r2SCAN with HSE06 band edges predicts that a S vacancy (VS) in Mg5CdS6 (C2/m) (8j site at (0.24, 0.17, 0.25), most favorable growth conditions for the defect) (remark: further charges may be stable) has a formation energy with Fermi level at valence band top (charge +2) of -1.70 eV, a formation energy with Fermi level at valence band top (charge +1) of 0.39 eV and a formation energy with Fermi level at valence band top (charge 0) of 1.90 eV.

r2SCAN+rVV10 with HSE06 band edges gives interstitial N in Sr3BiN (Pm-3m) (in the growth that favours it most) a formation energy with Fermi level at valence band top (charge +1) of 1.08 eV, a formation energy with Fermi level at valence band top (charge 0) of 1.59 eV, a formation energy with Fermi level at valence band top (charge -1) of 2.29 eV and a formation energy with Fermi level at valence band top (charge -2) of 4.17 eV.

r2SCAN+rVV10 with HSE06 band edges gives Bi-site Ni (NiBi) in tetradymite (Bi2Te2S) (at the chemical potential limit most favorable to the defect) a formation energy with Fermi level at valence band top (charge +1) of 1.44 eV, a formation energy with Fermi level at valence band top (charge 0) of 1.45 eV, a formation energy with Fermi level at valence band top (charge -1) of 1.68 eV, a formation energy with Fermi level at valence band top (charge -2) of 2.85 eV and a formation energy with Fermi level at valence band top (charge -3) of 3.69 eV.

r2SCAN with HSE06 band edges gives an O vacancy (VO) in normal spinel magnesium aluminate (at the chemical potential limit most favorable to the defect) (remark: further charges may be stable) a formation energy with Fermi level at valence band top (charge +2) of -5.97 eV, a formation energy with Fermi level at valence band top (charge +1) of -2.56 eV and a formation energy with Fermi level at valence band top (charge 0) of 1.61 eV.

r2SCAN with HSE06 band edges gives O on N's site in Mg3WN4 (Pmn21) (site 2a at 0 0.14 0.6, in the growth that favours it most) a formation energy with Fermi level at valence band top (charge +1) of -1.24 eV, a formation energy with Fermi level at valence band top (charge 0) of 2.53 eV, a formation energy with Fermi level at valence band top (charge -1) of 6.38 eV and a formation energy with Fermi level at valence band top (charge -2) of 11.36 eV.

r2SCAN+rVV10 with HSE06 band edges predicts that Mn on In's site in CdInPS (R3m) (in the growth that favours it most) (remark: further charges may be stable) has a formation energy with Fermi level at valence band top (charge -1) of 1.80 eV.

r2SCAN with HSE06 band edges gives Sc-site Mn (MnSc) in Sc6WO12 (R-3) (at the chemical potential limit most favorable to the defect) (remark: further charges may be stable) a formation energy with Fermi level at valence band top (charge +2) of -2.56 eV, a formation energy with Fermi level at valence band top (charge +1) of -1.88 eV and a formation energy with Fermi level at valence band top (charge -1) of 3.40 eV.

r2SCAN with HSE06 band edges predicts that S vacancy in AgNiSbS3 (P212121) (site 4a at 0.16 0.12 0.91, in the growth that favours it most) (remark: further charges may be stable) has a formation energy with Fermi level at valence band top (charge 0) of 1.17 eV.

r2SCAN with HSE06 band edges gives Sr-site Li (LiSr) in Sr2NbN3 (C2/c) (8f site at (0.24, 0.2, 0.86), most favorable growth conditions for the defect) a formation energy with Fermi level at valence band top (charge +2) of 1.30 eV, a formation energy with Fermi level at valence band top (charge 0) of 2.37 eV and a formation energy with Fermi level at valence band top (charge -1) of 2.92 eV.

r2SCAN with HSE06 band edges predicts that O-site N (NO) in ordered Ba0.5Ca0.5O (Pnma) (Wyckoff position 4c at (0.22, 0.25, 0.48), growth conditions giving the defect its lowest formation energy) has a formation energy with Fermi level at valence band top (charge 0) of 1.31 eV and a formation energy with Fermi level at valence band top (charge -1) of 3.44 eV.

r2SCAN with HSE06 band edges predicts that Cu on Ba's site in rhombohedral BaTiO3 (R3m) (in the growth that favours it most) has a formation energy with Fermi level at valence band top (charge +1) of -0.12 eV and a formation energy with Fermi level at valence band top (charge -1) of 4.07 eV.

r2SCAN+rVV10 with HSE06 band edges gives S-site N (NS) in Bi2AsS2 (C2/m) (4i site, fractional coordinates 0.47, 0, 0.76, growth regime where this defect forms most readily) a formation energy with Fermi level at valence band top (charge 0) of 2.81 eV and a formation energy with Fermi level at valence band top (charge -1) of 2.82 eV.

r2SCAN with HSE06 band edges predicts that a Mg-on-Sn antisite (MgSn) in Mg2SnGeN4 (Pmn2_1) (chemical potentials set by the host's decomposition products) has a formation energy with Fermi level at valence band top (charge +1) of 3.47 eV, a formation energy with Fermi level at valence band top (charge -1) of 4.03 eV and a formation energy with Fermi level at valence band top (charge -2) of 5.63 eV.

r2SCAN with HSE06 band edges gives Ca vacancy in Ca2ScSbO6 (P21/c) (in the growth that favours it most) (remark: further charges may be stable) a formation energy with Fermi level at valence band top (charge +4) of 1.82 eV, a formation energy with Fermi level at valence band top (charge +2) of 1.89 eV, a formation energy with Fermi level at valence band top (charge +1) of 3.23 eV, a formation energy with Fermi level at valence band top (charge 0) of 4.50 eV, a formation energy with Fermi level at valence band top (charge -1) of 5.20 eV and a formation energy with Fermi level at valence band top (charge -2) of 6.73 eV.

r2SCAN with HSE06 band edges gives Mg-site Al (AlMg) in AgMgInF6 (P4_2nm) (at the chemical potential limit most favorable to the defect) (remark: further charges may be stable) a formation energy with Fermi level at valence band top (charge +1) of -0.33 eV and a formation energy with Fermi level at valence band top (charge -1) of 5.99 eV.

r2SCAN with HSE06 band edges predicts that a Rh vacancy (VRh) in BiRhS (P2_13) (at the chemical potential limit most favorable to the defect) (remark: further charges may be stable) has a formation energy with Fermi level at valence band top (charge +1) of 1.92 eV, a formation energy with Fermi level at valence band top (charge 0) of 2.11 eV, a formation energy with Fermi level at valence band top (charge -1) of 2.28 eV, a formation energy with Fermi level at valence band top (charge -2) of 2.86 eV and a formation energy with Fermi level at valence band top (charge -3) of 3.58 eV.

r2SCAN with HSE06 band edges gives Nd on Cu's site in CuGa2AsS2 (I-4m2) (in the growth that favours it most) (remark: further charges may be stable) a formation energy with Fermi level at valence band top (charge +2) of 1.22 eV, a formation energy with Fermi level at valence band top (charge +1) of 2.34 eV and a formation energy with Fermi level at valence band top (charge 0) of 3.29 eV.

r2SCAN with HSE06 band edges predicts that C-site Sn (SnC) in Si2(CN2)N2 (Aea2) (chemical potentials set by the host's decomposition products) (remark: further charges may be stable) has a formation energy with Fermi level at valence band top (charge +3) of 3.23 eV, a formation energy with Fermi level at valence band top (charge +2) of 2.92 eV, a formation energy with Fermi level at valence band top (charge +1) of 3.40 eV, a formation energy with Fermi level at valence band top (charge 0) of 4.32 eV, a formation energy with Fermi level at valence band top (charge -1) of 7.07 eV and a formation energy with Fermi level at valence band top (charge -2) of 10.74 eV.

r2SCAN+rVV10 with HSE06 band edges gives a Si vacancy (VSi) in BaGeSiS4 (P2_1/m) (at the chemical potential limit most favorable to the defect) a formation energy with Fermi level at valence band top (charge -4) of 11.55 eV.

r2SCAN with HSE06 band edges predicts that Se on Sb's site in RhSb2 (P21/c) (site 4e at 0.16 0.14 0.83, in the growth that favours it most) has a formation energy with Fermi level at valence band top (charge +1) of 0.30 eV and a formation energy with Fermi level at valence band top (charge 0) of 0.41 eV.

r2SCAN+rVV10 with HSE06 band edges predicts that a H interstitial (H(i)) in CuAlP2Se6 (R3) (at the chemical potential limit most favorable to the defect) has a formation energy with Fermi level at valence band top (charge +1) of 0.30 eV, a formation energy with Fermi level at valence band top (charge 0) of 2.22 eV and a formation energy with Fermi level at valence band top (charge -1) of 2.67 eV.

r2SCAN with HSE06 band edges predicts that Pt vacancy in ZnPt3O6 (Cmmm) (site 2b at 0.5 0 0, in equilibrium with the phases into which the crystal would decompose) (remark: further charges may be stable) has a formation energy with Fermi level at valence band top (charge 0) of 2.29 eV, a formation energy with Fermi level at valence band top (charge -1) of 2.34 eV and a formation energy with Fermi level at valence band top (charge -2) of 2.53 eV.

r2SCAN+rVV10 with HSE06 band edges gives Cd-site Li (LiCd) in MgCdGe2As4 (I-4) (at the chemical potential limit most favorable to the defect) a formation energy with Fermi level at valence band top (charge +1) of 1.86 eV, a formation energy with Fermi level at valence band top (charge 0) of 1.10 eV and a formation energy with Fermi level at valence band top (charge -1) of 1.12 eV.

r2SCAN with HSE06 band edges gives O-site Cl (ClO) in Sc(TeO3)F (Pnna) (8e site at (0.05, 0.16, 0.35), most favorable growth conditions for the defect) a formation energy with Fermi level at valence band top (charge +1) of -0.60 eV, a formation energy with Fermi level at valence band top (charge 0) of 2.17 eV and a formation energy with Fermi level at valence band top (charge -1) of 5.03 eV.